Formula  Symmetry  Method  Remark  Result
O2 Ti1  P3₂21  PET-MAD-S 1.6 (machine-learned potential)  doubtful  volume of the conventional unit cell 177.7 Å³; number of atoms in the cell 9
N5 V1 W4  I4/m  GGA-PBEsol  -  volume of the conventional unit cell 198.3 Å³; number of atoms in the cell 20
Ag1 Hf1 Pd1 Rh1  Pmmm  PET-MAD-S 1.6 (machine-learned potential)  -  volume of the conventional unit cell (4 atoms) 64.09 Å³
Mo1 Ti2 Zr1  P4/mmm  EAM (force field)  doubtful: it relaxed to a cell whose proportions differ from the given one's by over 8%  volume of the conventional unit cell 71.24 Å³; number of formula units Z 1; volume per atom 17.81 Å³
Fe1 Ni6 V1  Fm3̄m  GGA-PBEsol  -  volume of the conventional unit cell (Z = 4) 343.3 Å³
Ca2 Cr1 N3  P1̄  GAM  -  volume of the conventional unit cell (12 atoms) 169.7 Å³
Pb1 Ti3  Cmcm  r2SCAN+SOC  -  volume of the conventional unit cell (Z = 4) 292.7 Å³
Ni1 O8 Ru1 Sr4  Cmmm  r2SCAN+U  -  volume of the conventional unit cell 376.0 Å³; number of formula units Z 2
Co2 Fe1 Pb1  Fm3̄m  r²SCAN  -  volume of the conventional unit cell (Z = 4) 224.2 Å³; volume per atom 14.02 Å³
TaRu5Al4  P4/mmm  r²SCAN  -  volume of the conventional unit cell 138.4 Å³; number of atoms in the cell 10
PbSi6C7  I-4m2  GFN1-xTB (tight binding)  -  volume of the conventional unit cell (Z = 2) 335.5 Å³
double perovskite Cs₂NaYBr₆  -  r2SCAN+rVV10  -  volume of the conventional unit cell (40 atoms) 1409 Å³
CrRh2  Cmcm  GGA-PBEsol  -  volume of the conventional unit cell 154.0 Å³; number of atoms in the cell 12; volume per atom 12.83 Å³
Hf3 N1 Zr1  Pm3̄m  vdW-DF-C09  -  volume of the conventional unit cell (Z = 1) 89.55 Å³; volume per atom 17.91 Å³
V2MoRh  Fm-3m  GGA-PBEsol  -  volume of the conventional unit cell (16 atoms) 217.3 Å³; volume per atom 13.58 Å³
Ni2 Pd1  P3̄m1  EAM (force field)  -  volume of the conventional unit cell 37.44 Å³; number of atoms in the cell 3
diamond cubic Si  -  GFN1-xTB (tight binding)  -  volume of the conventional unit cell (8 atoms) 175.9 Å³
Cu1 P1 S1 Si1  Pmn2₁  r²SCAN  -  volume of the conventional unit cell 141.6 Å³; number of formula units Z 2
Ga1 Ge2 Li5 O8  P2₁  r²SCAN  -  volume of the conventional unit cell 345.3 Å³; number of formula units Z 2; volume per atom 10.79 Å³
Np1 O2 Se2 Th1  Imma  MACE-MPA-0 (machine-learned potential)  -  volume of the conventional unit cell 444.6 Å³; number of formula units Z 4; volume per atom 18.53 Å³
Br6 Mn1 Pt1  R3̄  HISS  -  volume of the conventional unit cell (hexagonal axes, Z = 3) 634.3 Å³
BeZn4Se3Te2  Imm2  GGA-PBEsol  -  volume of the conventional unit cell (20 atoms) 466.6 Å³
CsCl-type YTl  -  r²SCAN  -  volume of the conventional unit cell (2 atoms) 54.08 Å³; volume per atom 27.04 Å³
Bi3(TeO6)(BO3)  P63  HSE  -  volume of the conventional unit cell (28 atoms) 398.2 Å³; volume per atom 14.22 Å³